Computed values

Mn4VFeGe2N2 (space group I422, #97)
functional: DFT-LDA
remark: doubtful; another spin order may be lower
total magnetic moment: 9.09 μB/formula unit

Pt5PdCo4Ni2 (space group Imm2)
functional: r2SCAN meta-GGA
remark: another spin order may be lower
total magnetic moment: 12.56 μB/formula unit

MgVHg6 (space group P-6m2, #187)
functional: r2SCAN meta-GGA
remark: another spin order may be lower
total magnetic moment: 3.41 μB/formula unit

Li4Ni3Sn5O16 (space group P1)
functional: r²SCAN+U
remark: the magnetic order is undecided
total magnetic moment: 4.00 μB/formula unit